Ag-Zn compound Ag₉Zn (P4/m) by PBEsol => cell volume V 163.7 Å³, number of atoms in the cell 10, volume per atom 16.37 Å³
Ca₂VI₆ (calcium vanadium iodide) (P-31m) by vdW-DF2 => cell volume V 370.4 Å³, number of formula units Z 1
Ti-Pd-Sn compound TiPd₉Sn₂ (P4/mmm) by r2SCAN => cell volume V (12 atoms) 187.1 Å³
K3(SeO4)F (I4/mcm) by r2SCAN => cell volume V (36 atoms) 605.9 Å³, volume per atom 16.83 Å³
InBi4Se7 (P-3m1) by r²SCAN+D3(BJ) => cell volume V 340.1 Å³, number of formula units Z 1
NaLiB₂C₂ (Pmm2) by AM05 => cell volume V (6 atoms) 52.27 Å³
LaPdGa₂Si (lanthanum palladium gallium silicide) (Imm2) by r2SCAN => cell volume V 189.8 Å³, number of atoms in the cell 10, volume per atom 18.98 Å³
columbite TiO₂ by HSE06 => cell volume V (Z = 4) 121.6 Å³